crystal  functional  result
MgS/ZnS0.6875Te0.3125 on ZnSe(001)  HSE06+SOC  calculated Eg(MgS) 4.539 eV
In₀.₂₅Al₀.₆₂₅Ga₀.₁₂₅N/gallium nitride, pseudomorphic on GaN(0001)  HSE06+SOC  calculated Eg(In₀.₂₅Al₀.₆₂₅Ga₀.₁₂₅N) 3.343 eV; calculated Eg(GaN) 3.223 eV
In0.125Al0.3125Ga0.5625N/In0.375Al0.625N on ZnO(0001)  HSE06+SOC  calculated Eg(In₀.₁₂₅Al₀.₃₁₂₅Ga₀.₅₆₂₅N) 3.187 eV